Computed values

At the r2SCAN level, thortveitite-type In$_{2}$Si$_{2}$O$_{7}$ shows a percent change of axes for 1 percent of volume (a) of 0.28, a percent change of axes for 1 percent of volume (b) of 0.43 and a percent change of axes for 1 percent of volume (c) of 0.33.